crystal  space group  case  theory  result  measured
BaZnOS  Cmcm  -  a fit to the RPA's screening (on r2SCAN's bands)  range-separation parameter of the model dielectric function 1.32 Å⁻¹  -
NaZn2InTe4 (sodium zinc indium telluride)  #121  -  DFT (r2SCAN)  theoretical bandgap 1.45 eV  -
BiSbSeTe2  R3m  sheet, 2 layers  PBE+D3(BJ)  cleaving energy 0.50 J m⁻²  -
LiBeVO4  Cmcm  -  DFT (r2SCAN)  theoretical bandgap 3.22 eV  -
GdCl2 (gadolinium(II) chloride)  #160  -  r2SCAN+rVV10  average volume per atom 26.0 Å^3/atom  -
3C-SiC  F-43m  temperature: 300  DFT (PBEsol)  lattice thermal conductivity along the most conductive direction at 300 K from the Boltzmann transport equation with PBEsol 477.27 W/(m·K); orientation-averaged κph at 300 K with all elements monoisotopic, from PBEsol Boltzmann transport 555.85 W/(m·K); PBEsol-BTE ratio of four-phonon to total scattering for heat-transporting modes at T = 300 K 2 %; PBEsol BTE phonon MFP at 50% thermal conductivity accumulation at 300 K 531.4 nm; lattice thermal conductivity along the a axis at 300 K from the Boltzmann transport equation with the PBEsol functional 477.27 W/(m·K); b-axis lattice thermal conductivity κ_lat at 300 K (PBEsol, phonon BTE) 477.27 W/(m·K)  thermal conductivity 4.9 W/(cm K) (β)
RaIn2Ga2  I4/mmm  -  PBEsol with the coupling to phonons  linear specific heat coefficient 3.21 mJ/(mol K²)  -
chalcopyrite silver aluminum ditelluride  -  -  DFT (PBE)  theoretical bandgap 1.02 eV  band gap 2.27 eV (chalcopyrite, direct)
LiMg2P2 (lithium magnesium phosphide)  #139  -  DFT (PBE)  average volume per atom 20.6 Å^3/atom  -
MgNb2Si2 (magnesium niobium silicide)  #127  -  DFT (r2SCAN)  net magnetic moment μ 0.00 μ_B/atom  -
InGa2AlSb4 (indium gallium aluminum antimonide)  #25  external pressure of 2 GPa  DFT (r2SCAN)  lowest zone-center optical phonon frequency (negative if imaginary) 40.62 cm⁻¹  -
Ir4BiAs3  Imm2  -  DFT (r2SCAN)  theoretical density 14.37 g/cm^3; energy relative to competing phases 248 meV per atom; energy of cohesion 5.00 eV atom⁻¹; Fermi-level density of states 0.48 per eV per atom  -